Calculated properties

With PBEsol, we obtain for AlAg (space group Pmma, No. 51) a unit cell volume (4 atoms) of 64.26 Å³.
With r2SCAN, we obtain for KNaTl (space group Cmcm, No. 63) a unit cell volume of 430.9 Å³ and a number of atoms in the cell of 12.
Calculations on NaLuW (space group C2/c, No. 15) with r2SCAN yield a unit cell volume (Z = 4) of 607.2 Å³.
Calculations on La2AcTaNb2O12 (space group Cmc21, No. 36) with r2SCAN yield a unit cell volume (Z = 4) of 997.9 Å³.
With r2SCAN, we obtain for Ni3Ge2 (space group Cmcm, No. 63) a unit cell volume of 255.8 Å³ and a number of atoms in the cell of 20.
Calculations on Sr2CuO3 (space group Immm) with r2SCAN+U yield a unit cell volume (Z = 2) of 174.0 Å³.
Calculations on Mn3Fe4Co (space group P2/m, No. 10) with MEAM (force field) yield a unit cell volume of 94.58 Å³, a number of formula units Z of 1 and a volume per atom of 11.82 Å³.
Calculations on LiTiB4 (space group P6/mmm) with r2SCAN yield a unit cell volume of 53.34 Å³, a number of formula units Z of 1 and a volume per atom of 8.890 Å³.
With r2SCAN, we obtain for Ni2ZnB (space group C2/m, No. 12) a unit cell volume of 157.9 Å³, a number of formula units Z of 4 and a volume per atom of 9.870 Å³.
With PBEsol, we obtain for PtAg3 (space group Pm-3m, No. 221) a unit cell volume (Z = 1) of 64.52 Å³.
With r2SCAN+U+rVV10, we obtain for NaCaFe2Cl8 (space group P-1, No. 2) a unit cell volume (12 atoms) of 320.9 Å³.
With PBEsol, we obtain for MgZr3Au2NiAl2 (space group Amm2, No. 38) a unit cell volume (18 atoms) of 319.9 Å³.